Computed values

crystal, space group, functional, conventional cell volume (18 atoms) [Å³]
SrS4O13, P1, r2SCAN, 291.4